Calculated properties

| Crystal | Space group | Theory | RI | Optical birefringence |
|---|---|---|---|---|
| AgScS<sub>2</sub> | R-3m | r²SCAN, of the electrons alone, at long wavelengths | 2.816 | 0.128 |
| AgRhS<sub>2</sub> | R3m | r²SCAN, of the electrons alone, at long wavelengths | 3.809 | 0.173 |